Simulation summary

Crystal; Symmetry; System; Method; Remark; Result
ullmannite-type IrSbSe; P213; holes; r2SCAN with spin–orbit coupling; -; "highest power factor over relaxation time (300 K) 16 ×10¹⁰ W/(m K² s); highest power factor over relaxation time (600 K) 38 ×10¹⁰ W/(m K² s); highest power factor over relaxation time (900 K) 51 ×10¹⁰ W/(m K² s)"
Y5AlGe5; Cmcm; -; DFT-r2SCAN; -; "plasma frequency 2.73 eV; rms Fermi velocity 3.73 ×10⁵ m/s; resistivity times mean free path 26.0 ×10⁻¹⁶ Ω m²; lowest plasma frequency 2.46 eV; highest plasma frequency 3.13 eV; resistivity times mean free path along best axis 20.0 ×10⁻¹⁶ Ω m²"
Cu3Ru4O12; Im-3; -; r2SCAN+U; -; "electrons per atom (filled shells, Cu 3d) 9.2; band centre from the Fermi level (filled shells, Cu 3d) -4.48 eV; electrons per atom (filled shells, Ru 4d) 5.8; band centre from the Fermi level (filled shells, Ru 4d) -4.20 eV; electrons per atom (filled shells, O 2p) 4.9; band centre from the Fermi level (filled shells, O 2p) -4.65 eV"
V4SiTe4; Pbam; -; r2SCAN+rVV10; -; "elastic constant (C11) 37.1 GPa; elastic constant (C12) 11.9 GPa; elastic constant (C13) 8.7 GPa; elastic constant (C22) 34.4 GPa; elastic constant (C23) 3.4 GPa; elastic constant (C33) 174 GPa"
Co8B3C; P422; -; DFT-HSE06; "doubtful: it relaxed to a cell whose proportions differ from the given one's by over 8%; without LO-TO splitting"; highest zone-center phonon 490 cm⁻¹
RbAmSe2; R-3m; -; r2SCAN+rVV10; -; "elastic constant (C11) 68.6 GPa; elastic constant (C12) 18.4 GPa; elastic constant (C13) 24.6 GPa; elastic constant (C33) 59.1 GPa; elastic constant (C44) 22.8 GPa; elastic constant (C14) 10.3 GPa"
LuYInGa; P4mm; -; DFT-PBEsol; doubtful; "density of states within about 0.2 eV of the Fermi level 0.591 states/eV per atom; mean Fermi velocity 4.278 10⁵ m/s"
NaSr4B3N6; Im-3m; -; diffusion Monte Carlo on cohesion (with LDA's fixed nodes, against r2SCAN); -; correction by diffusion Monte Carlo to the cohesive energy -0.04 eV per atom